At the r²SCAN level, SrMg₄Ir₂ (No. 136) shows a formation energy of -0.29 eV/atom.
According to r²SCAN, Ti₂VSb (No. 131) has a resistivity times mean free path along worst axis of 17.9 ×10⁻¹⁶ Ω m².
At the r²SCAN level, BeAs₂ (No. 15) shows a formation energy of -0.24 eV/atom.
At the r²SCAN+rVV10 and HSE06 level, CsGdS₂ (No. 166) shows a static dielectric constant of 11.7.
At the HSE06 level, Cd₂Zn₃SSe₄ (No. 5) shows a calculated band gap of 2.04 eV.
At the HSE06 + spin-orbit coupling level, n-type conduction in IrAsP (No. 14) shows a Seebeck coefficient at 900 K (doping 1e+18 per cm³) of -696 μV/K, a Seebeck coefficient at 900 K (doping 1e+19 per cm³) of -506 μV/K, a Seebeck coefficient at 900 K (doping 1e+20 per cm³) of -314 μV/K and a Seebeck coefficient at 900 K (doping 1e+21 per cm³) of -162 μV/K.
According to r²SCAN+DMFT at 600 K with a fixed double counting, Er2Fe3Ga (R-3m) (remark: 4f levels left out) has a daylight transmittance of a metal's 10 nm film by DMFT of 22 %, a paramagnet's gap in DMFT's optics of 0.0 eV, a weight of the conductivity under 0.5 eV by DMFT, as a share of the bands' of 97 %, an absorption coefficient at 5000 nm by DMFT of 28.9 per μm, a reflectance at 5000 nm by DMFT of 84 % and a solar absorptance of a flat surface by DMFT of 38.9 %.
At the PET-MAD-S 1.6 (machine-learned potential) level, WTiO₄ (No. 109) (+0.8% (001) biaxial strain) shows a volume of 11.0 Å³/atom.
At the r²SCAN+rVV10 shifted to the HSE06 gap level, CsBiZnTe3 (Cmcm) shows a refractive index at long wavelengths of 3.30, an electronic permittivity of 10.9, a birefringence at long wavelengths of 0.903, a birefringence at 589 nm of 0.711, an onset of direct absorption at 1 per μm of 1.17 eV and a calculated onset above band gap of 0.26 eV.
At the r²SCAN level, Sc₃Fe (No. 63) shows a bulk modulus of 61 GPa.
At the PET-MAD-S 1.6 (machine-learned potential) level, ordered Mg₀.₂Zn₀.₈Se (No. 160) shows a lowest optical phonon at the zone centre (negative if imaginary) of 35.14 cm⁻¹.
At the r²SCAN level, GeB₃ (No. 74) shows a rms displacement at 298 K (Ge, a) of 0.072 Å, a rms displacement at 298 K (Ge, b) of 0.056 Å, a rms displacement at 298 K (Ge, c) of 0.062 Å, a rms displacement at 298 K (B, a) of 0.061 Å, a rms displacement at 298 K (B, b) of 0.061 Å and a rms displacement at 298 K (B, c) of 0.061 Å.